According to r²SCAN, Hf2Zr2Mn3 (space group P6/mmm) has a unit cell volume (Z = 1) of 130.8 Å³ and a volume per atom of 18.69 Å³.